First-principles data

r2SCAN+rVV10 with HSE06 band edges gives R3m GeTe(11-20) on P-3m1 BaMg2As2(10-11) a barrier height for electrons going from BaMg2As2 to GeTe of -0.41 eV.

r2SCAN+rVV10 with dielectric-dependent hybrid r2SCAN band edges gives I-42d MgGeP2(101) on I-42d AgGaSe2(101), fit 3 (remark: this method missed its lab check) a barrier height for electrons going from AgGaSe2 to MgGeP2 of 0.59 eV.

HSE06 predicts that the tetragonal CuAlS2(110)/tetragonal CuGaS2(110) heterojunction (remark: this method missed its lab check) has a barrier height for electrons going from CuGaS2 to CuAlS2 of 0.70 eV.